{"compound": "rhombohedral manganese chromium telluride (MnCrTe3)", "space_group": "R-3, #148", "method": "r2SCAN+rVV10", "product of resistivity and electron mean free path along the least favourable axis [×10⁻¹⁶ Ω m²]": 48.4, "spin polarization of the current [%]": 84}
{"compound": "monoclinic nickel tin antimonide (Ni2Sn2Sb)", "space_group": "P2_1/m, #11", "method": "DFT (r2SCAN)", "product of resistivity and electron mean free path along the least favourable axis [×10⁻¹⁶ Ω m²]": 21.0}
{"compound": "Fe3Si", "space_group": "P63/mmc", "method": "DFT (r2SCAN)", "product of resistivity and electron mean free path along the least favourable axis [×10⁻¹⁶ Ω m²]": 14.4, "spin polarization of the current [%]": 70}
{"compound": "rhombohedral palladium gold bismuth antimonide (Pd3AuBi2Sb6)", "space_group": "R-3, #148", "method": "DFT (r2SCAN)", "product of resistivity and electron mean free path along the least favourable axis [×10⁻¹⁶ Ω m²]": 27.3}
{"compound": "NbWS4", "space_group": "Pm", "method": "r2SCAN+rVV10", "product of resistivity and electron mean free path along the least favourable axis [×10⁻¹⁶ Ω m²]": 891}
{"compound": "rhombohedral Sc-Ag-Zn compound Sc2Ag2Zn15", "space_group": "R-3m, #166", "method": "DFT (r2SCAN)", "product of resistivity and electron mean free path along the least favourable axis [×10⁻¹⁶ Ω m²]": 19.6}
{"compound": "tetragonal rhodium copper antimonide (Rh2CuSb)", "space_group": "I4/mmm, #139", "method": "DFT (r2SCAN)", "product of resistivity and electron mean free path along the least favourable axis [×10⁻¹⁶ Ω m²]": 15.2}
{"compound": "shandite In2Co3S2", "method": "DFT (r2SCAN)", "product of resistivity and electron mean free path along the least favourable axis [×10⁻¹⁶ Ω m²]": 401}